r2SCAN+rVV10 gives AgGeSr (P63/mmc) a net magnetic moment of 0.15 μB/atom. GGA-PBE predicts that TbCoO3 (Pnma) (remark: 4f moments left out) has a net magnetic moment of 0.00 μB/atom. r²SCAN predicts that BaAg2CuTe3 (P21/m) has a net magnetic moment of 0.00 μB/atom. r²SCAN predicts that Ba3Cl2O5Sc2 (I4/mmm) has a net magnetic moment of 0.00 μB/atom. r2SCAN+rVV10 predicts that CsCaPt5Sb2 (P4/mmm) has a net magnetic moment of 0.00 μB/atom. r2SCAN+U predicts that CoGaAlO4 (Imma) has a net magnetic moment of 0.00 μB/atom. r²SCAN predicts that NaSbTe3Zn4 (P63mc) has a net magnetic moment of 0.00 μB/atom. r²SCAN predicts that In4Sr (I4/mmm) has a net magnetic moment of 0.00 μB/atom. r2SCAN+rVV10 gives Cl3CsHg (C2/c) a net magnetic moment of 0.00 μB/atom. r²SCAN predicts that CFe6N2 (C2/m) has a net magnetic moment of 0.58 μB/atom. r²SCAN gives beta-tin (I41/amd) a net magnetic moment of 0.00 μB/atom. r²SCAN predicts that PbPd5Si (P4/mmm) has a net magnetic moment of 0.00 μB/atom.